1. CsRbCa₂Sb₂ (space group No. 99): PET-OMat-S (machine-learned potential) unit cell volume 257.7 Å³, number of formula units Z 1
2. EuGeF6 (space group R-3m): r2SCAN+rVV10 unit cell volume (hexagonal axes, Z = 3) 293.3 Å³
3. Ti₂Si₂O₇ (space group No. 12): MACE-MPA-0 (machine-learned potential) volume of the unit cell (22 atoms) 248.3 Å³
4. Hf₃AgC (space group No. 63): r²SCAN conventional cell volume 350.4 Å³, number of formula units Z 4, volume per atom 17.52 Å³
5. SrMnNiAs₂ (space group No. 119): PBEsol unit cell volume (10 atoms) 185.2 Å³
6. Ti₃In (space group No. 69): WC volume of the conventional unit cell (16 atoms) 279.1 Å³
7. CsTl₃Br₈ (space group No. 164): r2SCAN+rVV10 volume of the conventional unit cell (Z = 1) 581.6 Å³, volume per atom 48.47 Å³
8. Ti₄SiN₃ (space group No. 166): r²SCAN unit-cell volume (hexagonal axes, Z = 6) 521.3 Å³
9. L12 LaPd₃: PET-OMat-S (machine-learned potential) cell volume 75.69 Å³, number of formula units Z 1
10. Sn₄AsIBr₄ (space group No. 8): r²SCAN volume of the unit cell 699.3 Å³, number of formula units Z 2
11. YMgCu4 (space group F-43m): r²SCAN unit-cell volume 368.4 Å³, number of atoms in the cell 24
12. Mg2ZnBN3 (space group P63/mmc): optB86b-vdW conventional cell volume (14 atoms) 171.0 Å³, volume per atom 12.22 Å³